Computed values

When K3TmY2S6 (C2/m) is calculated with r²SCAN+rVV10, the electron mass (along a) is 0.51 m_e, the electron mass (along b) is 0.51 m_e and the electron mass (normal to the ab plane) is 0.72 m_e.
We ran r²SCAN+rVV10 on AgGe2TeSe2 (Cmc21) and found that its resistivity times mean free path along worst axis is 177 ×10⁻¹⁶ Ω m².
When Nb2MoO6 (C2/m) is calculated with r²SCAN+U, the field gradient Vzz (Nb) is 7.67 ×10²¹ V/m², the field gradient's asymmetry (Nb) is 0.62, the quadrupole coupling size (Nb) is 59.3 MHz, the highest NQR line (Nb) is 9.57 MHz, the field gradient Vzz (Mo) is 5.14 ×10²¹ V/m² and the field gradient's asymmetry (Mo) is 0.73.
When SrLa2Pd2 (P4/mbm) is calculated with r2SCAN, the unscreened plasma energy of free electrons is 2.77 eV, the least unscreened plasma energy over polarisations is 2.69 eV, the lowest plasmon is 10.09 eV, the plasmonic quality −ε1/ε2 at 633 nm is 0.09, the sunlight absorbed by an opaque piece is 43 % and the daylight through a 10 nm film is 31 %.
We ran phonons alone in r²SCAN, at 300 K on Mg2NiCu3 (R-3m) (spin-orbit: if heavy) and found that its phonon-limited resistivity at 300 K is 7.01 μΩ cm and its mean free path of electrons at 300 K in r2SCAN, with any correction for spin-orbit coupling is 18.8 nm.
We ran r2SCAN on CoIrZnGe (F-43m) and found that its plasma frequency is 4.94 eV, its rms Fermi velocity is 6.50 ×10⁵ m/s and its resistivity times mean free path is 13.6 ×10⁻¹⁶ Ω m².
When V5W3 (Cmmm) (in the unit cell of Ta5W3) is calculated with HSEsol, the calculated band gap is 0.0 eV.
When Co2CuGe3 (P63cm) is calculated with r2SCAN, the volume is 14 Å³/atom.
When MgPd14Al (P4/mmm) is calculated with r2SCAN, the energy of formation is -0.3 eV/atom.
When a-Fe-Co-Ta-W (32 at.% Co, 20 at.% Ta and 12 at.% W, balance Fe) is calculated with r2SCAN (remark: a learned potential made the glass; this method failed its lab check), the vibrational thermal conductivity at 300 K is 0.54 W/(m K).
When NpHICl (R3m) is calculated with HSE06, the calculated least direct gap is 3.46 eV.
When CuGeAsTe (Pca21) is calculated with r²SCANh, the calculated least direct gap is 0.37 eV, the density is 5.83 g/cm³ and the energy above competing phases is 19 meV/atom.
We ran r2SCAN on the barium 3d core state in BaNi2P2 (I4/mmm) (reference: barium, in space group 229) and found that its binding energy from the Fermi level is 779.77 eV, its binding energy shift is -0.73 eV, its initial state part of the shift is -1.20 eV and its screening part of the shift is 0.47 eV.
When Sr6GeO8 (Fm-3m) is calculated with r2SCAN, the lowest optical phonon at the zone centre (negative if imaginary) is 74.17 cm⁻¹, the mean lattice thermal conductivity at 300 K is 4.644 W/(m K) and the mean lattice thermal conductivity at 300 K with a single isotope of each element is 4.656 W/(m K).
When Cs2Se2S (Cmc21) is calculated with r²SCAN+rVV10, the electron density of states mass is 0.87 m_e, the effective density of conduction states at 300 K is 2e+19 per cm³, the distance to the next conduction band is 0.98 eV, the hole mass is 5.5 m_e, the hole density of states mass is 7.9 m_e and the effective density of valence states at 300 K is 5.6e+20 per cm³.
When YPb3 (Pm-3m) (spin-orbit: if heavy) is calculated with Eliashberg theory (on r²SCAN's linear response, with PBEsol's spin-orbit correction), the coherence length without defects in r2SCAN, with any correction for spin-orbit coupling is 59 nm, the spread of the superconducting gap over the Fermi surface in r2SCAN, with any correction for spin-orbit coupling is 30 % and the product of λ and the phonons' mean square energy in r2SCAN, with any correction for spin-orbit coupling is 65 meV².